1. SrPt₃Si₂ (space group P6₃/mmc, #194): r²SCAN energy above hull 77 meV/atom, cohesive energy 5.58 eV/atom, states at Fermi level 0.39 per eV per atom, unenhanced Sommerfeld coefficient 5.46 mJ/(mol K²), density 10.87 g/cm³, formation energy with spin-orbit coupling -0.855 eV/atom